First-principles data

MgCuSi2As4 (I-4, #82) by r²SCAN → asymmetry parameter η of the As EFG tensor 0.87, absolute value of the nuclear quadrupole coupling constant of arsenic 109 MHz, frequency of the uppermost As NQR line 60.8 MHz
BiRe2O6 (C2/c, #15) by HSE06 with spin–orbit coupling → zero-doping Seebeck coefficient at room temperature in the third most conductive principal direction -2 uV/K, zero-doping Seebeck coefficient at 600 K in the third most conductive principal direction 2 uV/K, zero-doping Seebeck coefficient at 900 K in the third most conductive principal direction 6 uV/K
BaAl2Cl8 (P2/c, #13) by r²SCAN+rVV10 → hole density-of-states effective mass 4.8 mₑ, effective density of states for holes at room temperature 2.6e+20 per cm³, energy separation between the two highest valence bands 0.00 eV
K3V5O14 (P31m, #157) by r²SCAN → E_hull 0.0 meV/atom, atomisation energy per atom 5.53 eV/atom, density ρ 3.02 g/cm³
ordered Cd0.25Zn0.75Te (P-43m, #215), Co-for-Zn substitution, growth conditions most conducive to defect formation by r²SCAN+rVV10 with HSE06 band edges → formation energy with the Fermi level at midgap 0.43 eV
HoMgSn (I4/mmm), (001) surface by r²SCAN → specific surface energy 0.8 J/m^2
PrInO3 (Pnma) by G0W0 from r²SCAN (remark: 4f levels left out) → calculated lowest direct QP bandgap (G0W0, before subtracting the exciton binding energy) 4.69 eV
C6H17GeN3S3 (P-1, #2) by r²SCAN+rVV10 → E_form -0.2 eV/atom
C12H10CdN2O8 (P2/c, #13), S-for-O substitution, on the 4g position, fractional coordinates 0.25, 0.05, 0.2 by HSE06 → (+/0) CTL above the VBM 0.04 eV, (+/0) CTL below the CBM 3.49 eV
La2Mg5 (Ibam, #72) by r²SCAN → imaginary part of the interband dielectric function at 0.5 eV 79, imaginary part of the interband dielectric function at 0.75 eV 51, imaginary part of the interband dielectric function at 1 eV 31, imaginary part of the interband dielectric function at 1.25 eV 24, imaginary part of the interband dielectric function at 1.5 eV 25, imaginary part of the interband dielectric function at 2 eV 20
BaSr2Mg3O6 (C2, #5) by EV93 → average electron effective mass 0.44 mₑ
LaAuAl (Imm2, #44) by r²SCAN → Fermi-level density of states g(EF) in the presence of SOC 0.53 per eV per atom
ordered LiTa0.75Nb0.25O3 (R3, #146), electron transport by r²SCAN with spin–orbit coupling → maximum S²σ/τ at room temperature 22 ×10¹⁰ W/(m K² s), maximum S²σ/τ at 600 K 32 ×10¹⁰ W/(m K² s), maximum S²σ/τ at 900 K 33 ×10¹⁰ W/(m K² s)
La2NiRu2 (Immm) by r²SCAN → lightness in the CIE L*a*b* color space 81, CIELAB a* -1, CIE 1976 b* coordinate 0.00, C*ab 1
Ba2Ge (Pnma, #62), native Ge interstitial by r²SCAN with HSE06 band edges (remark: further charges may be stable) → unpaired electron count at charge +1 1, unpaired electron count at charge -1 1
ErNbO4 (C2/c, #15) by r²SCAN → vibrational Helmholtz energy A_vib at 50 K 68 meV/atom, vibrational Helmholtz energy A_vib at 100 K 66 meV/atom, vibrational Helmholtz energy A_vib at 200 K 57 meV/atom, vibrational Helmholtz energy A_vib at 298 K 40 meV/atom, vibrational Helmholtz energy A_vib at 600 K -46 meV/atom, vibrational Helmholtz energy A_vib at 1000 K -216 meV/atom